Crystal	Space group	System	Method	Remark	Result	experimental value
CoPd4Pt4	#139	-	DFT-r2SCAN	-	Co local moment 2.34 Bohr magnetons; Pd local moment 0.37 Bohr magnetons; Pt local moment 0.43 Bohr magnetons	-
ZrAl3-type MnPd3	-	-	DFT-r2SCAN	-	plasma frequency 3.73 eV; √⟨v_F²⟩ 3.25 ×10⁵ m/s; bulk resistivity × electron mean free path 14.7 ×10⁻¹⁶ Ω m²; lowest free-carrier plasma energy 2.41 eV; largest intraband plasma frequency 4.24 eV; ρ0λ along the best axis 11.8 ×10⁻¹⁶ Ω m²	-
CdTlAs3O6	#146	-	DFT-PBEsol	-	lowest Γ-point phonon frequency excluding acoustic modes (imaginary reported as negative) 41.29 cm⁻¹; average high-frequency dielectric constant 4.070; long-wavelength index of refraction (isotropic average) 2.018; optical birefringence (extraordinary minus ordinary) 0.018	-
La2BeGa2O7	#113	-	DFT-r2SCAN	-	energy above the convex hull 46 meV/atom; atomisation energy per atom 6.02 eV/atom; crystallographic density Dx 5.62 g/cc	-
Sr2BiAlSe5	#36	-	r2SCAN+rVV10	-	average Bader charge of Sr 1.53 e; average Bader charge of Bi 1.16 e; average Bader charge of Al 2.20 e; average Bader charge of Se -1.28 e	-
Tl2GeS3	#2	mobile electrons	r2SCAN + spin-orbit coupling	-	maximum S²σ/τ at 300 K for abs(S) ≥ 100 μV/K 16 ×10¹⁰ W/(m K² s)	-
norbergite-type Fe3BO6	-	-	r2SCAN+U	-	magnetization M 0.0 μ_B/atom	-
Y2Ni3Sn5	Cmc21	-	DFT-r2SCAN	-	Y 4d projected DOS at the Fermi level (states/eV per Y atom) 0.43; Ni 3d projected DOS at the Fermi level (states/eV per Ni atom) 0.39; Sn 5s projected DOS at the Fermi level (states/eV per Sn atom) 0.076; Sn 5p projected DOS at the Fermi level (states/eV per Sn atom) 0.22	-
TiN	#194	-	DFT-r2SCAN	-	crystallographic density Dx 5.38 g/cc; atomisation energy per atom 6.64 eV/atom; D(EF) 0.322 per eV per atom	TiN (Fm-3m): density = 5.43 g/cm³ (theoretical density), cohesive energy = 305 kcal/mol
TiRhCu	#62	-	DFT-r2SCAN	-	enthalpy of formation -0.5 eV/atom	-
Mg8NiZn2	#12	-	DFT-r2SCAN	-	magnitude of the Zn quadrupole coupling constant 5.16 MHz; highest zero-field quadrupole resonance frequency of the Zn nuclei 1.37 MHz	-
RbPrSeS	#160	-	r2SCAN+rVV10 shifted to the HSE06 gap	-	n∞ 2.22; optical permittivity ε_opt 4.92; index of refraction at 589 nm 2.35; long-wavelength birefringence 0.116; optical anisotropy Δn (589 nm) 0.158; Abbe value 11	-
Ba2Au7Ge	#115	-	DFT-r2SCAN	-	450 nm reflectance 53 %; 550 nm reflectance 61 %; 633 nm reflectance 58 %; 650 nm reflectance 58 %	-
NaLa2InSe4	#10	-	r2SCAN+rVV10	-	Se 4p electron count per atom (filled states) 4.7; centroid of the occupied Se 4p PDOS (E_VBM = 0) -2.88 eV	-
KGd(CO3)2	#26	-	DFT-r2SCAN	the magnetic order is undecided	max. atomic moment 6.87 Bohr magnetons; saturation magnetization 0.65 T; magnetic energy difference ΔE = E_other − EFM (lowest-energy other order) 0.0 meV per magnetic atom	-
CuClF2	#2	-	DFT-HSE06	-	largest absolute integrated magnetization in any Cu atomic sphere 0.81 Bohr magnetons	-
P2O5	Fdd2	O vacancy, site 16b at 0.08 0.31 0.02	r2SCAN with HSE06 band edges	further charges may be stable	zero-phonon line energy E_ZPL for capture of an electron by the defect with charge +2 5.20 eV; reorganisation energy λ for electron capture by a centre of charge +2 3.07 eV; average phonon energy for electron capture in charge state +2 44 meV; lower-bound estimate of the Huang–Rhys parameter S for electron trapping in charge state +2 69.4; configuration-coordinate crossing-point barrier for electron capture by the +2 charge state 0.37 eV; PL band maximum ħω_max for radiative capture of a CBM electron in charge state +2 2.12 eV	-
TbMoO4Cl	#12	-	DFT-r2SCAN	-	average Bader charge of Tb 2.27 e; average Bader charge of Mo 2.77 e; average Bader charge of O -1.08 e; average Bader charge of Cl -0.74 e	-
Fe2RhSi	#99	-	DFT-r2SCAN	-	position of the reflectivity dip 470 nm; dip reflectance 49 %	-
KBiP2Se6	#4	-	r2SCAN and r2SCAN+rVV10	-	static εr 20	-
Sc4PdAg3	#123	-	MS-B86bl	-	enthalpy of formation -0.5 eV/atom	-
Cd3Hg2ZnTe6	#8	(001) in-plane biaxial strain of -3%	DFT-HSE06	-	calculated direct band gap 0.941 eV	-
LaAuSi(11-20)	#187	10.8 Å slab	DFT-r2SCAN	-	WF 3.7 eV	-
VSi2/Si(001) metal-semiconductor junction, with S segregated at the interface	-	-	r2SCAN with HSE06 band edges	this method failed its lab check	φBn 0.52 eV; φBp 0.60 eV	-
CrPd5Sb	P4/mmm	-	DFT-r2SCAN	-	plasma frequency 3.68 eV; √⟨v_F²⟩ 4.24 ×10⁵ m/s; bulk resistivity × electron mean free path 16.4 ×10⁻¹⁶ Ω m²; lowest free-carrier plasma energy 3.63 eV; largest intraband plasma frequency 3.79 eV; ρ0λ along the best axis 15.3 ×10⁻¹⁶ Ω m²	-
Hf6AlBi2	P-62m	-	DFT-r2SCAN	-	lightness in the CIE L*a*b* color space 79; colour parameter a* -6; CIELAB yellow-blue coordinate b* 13; chroma (C*ab) 14	-
PdSe	#135	As dopant on a Se site (AsSe), lattice site 16i, frac. coords [0.11, 0.82, 0.22]	r2SCAN with HSE06 band edges	-	(+/-) thermodynamic transition level above the valence band edge 0.53 eV; (+/-) thermodynamic transition level below the conduction band edge 0.39 eV	-
half-Heusler LiMgBi	F-43m	-	r2SCAN+rVV10 and r2SCAN	-	strongest IR peak position 204 cm⁻¹; band strength A of the most intense IR absorption 778 km/mol; total IR intensity 929 km/mol; frequency of the highest polar LO mode 279 cm⁻¹	-
MgZnRhO4	Imma	-	DFT-r2SCAN	-	mean atomic spin moment of rhodium including its induced spin density 0.94 Bohr magnetons	-
ordered Sr0.5Ca0.5SnS2	#10	-	vdW-DF2	-	direction-averaged hole mass mh (harmonic mean) 0.361 m_0	-
CaCuAl2	#63	-	DFT-r2SCAN	-	modulus of rigidity 47.3 GPa; Young's modulus 112 GPa; Poisson's coefficient ν 0.18; crystallographic density Dx 3.41 g/cc; bulk modulus (K) 54.5 GPa; universal elastic anisotropy (AU) 0.62	-
ZrMnIr	Cmcm	-	DFT-r2SCAN	-	crystallographic density Dx 11.47 g/cc; ΔE vs. competing phases 17 meV/atom; atomisation energy per atom 6.04 eV/atom; D(EF) 0.95 per eV per atom	-